Compound, Symmetry, Theory, Result
tetragonal SrMoO4, -, MACE-MPA-0 (machine-learned potential), cell volume V 370.5 Å³; number of formula units Z 4
L12 YbIn3, -, rev-vdW-DF2, cell volume V 98.20 Å³; number of formula units Z 1
SnSi4Ge5, No. 8, r2SCAN, cell volume V 451.6 Å³; number of atoms in the cell 20; volume per atom 22.58 Å³
Hf4Mn, No. 72, PBEsol, cell volume V (20 atoms) 389.9 Å³
In2GaAs3, No. 156, rSCAN, cell volume V 159.6 Å³; number of formula units Z 1; volume per atom 26.60 Å³
AlAg3, No. 221, EAM (force field), cell volume V (Z = 1) 67.45 Å³; volume per atom 16.86 Å³
Mn2FeNi, Pmm2, r2SCAN, cell volume V 40.88 Å³; number of atoms in the cell 4
Rb2CaHgF6, No. 11, r2SCAN, cell volume V (20 atoms) 358.2 Å³; volume per atom 17.91 Å³
MoPt, No. 51, r2SCAN+rVV10, cell volume V 59.96 Å³; number of atoms in the cell 4
CsHgInCl6, P312, PET-OMat-S (machine-learned potential), cell volume V (9 atoms) 322.5 Å³; volume per atom 35.83 Å³
NaTbGeO4, No. 62, r2SCAN, cell volume V (Z = 4) 390.9 Å³
Zr3V2CN4, No. 166, LDA, "cell volume V (hexagonal axes, 30 atoms) 310.9 Å³"
Zn7S5SeTe, No. 160, r2SCAN, "cell volume V (hexagonal axes, 42 atoms) 738.6 Å³"
AlNbO4, Cmc21, SevenNet-l3i5 (machine-learned potential), cell volume V (Z = 4) 300.3 Å³; volume per atom 12.51 Å³
TaZn2Sb, No. 119, r2SCAN, cell volume V 135.5 Å³; number of atoms in the cell 8
rocksalt AgF, -, PBE+D3(BJ), cell volume V (8 atoms) 122.6 Å³